DFT results

## CdScPuO6 (P-31c)
r²SCAN+U results
E_hull: 114 meV per atom
volumetric mass density: 6.84 g/cc

## Na3Tl3MgI8 (R-3m)
r²SCAN+rVV10 results
E_hull: 36 meV per atom
cohesive energy: 2.68 eV atom⁻¹
volumetric mass density: 4.93 g/cc
energy of formation including the spin-orbit interaction: -1.048 eV atom⁻¹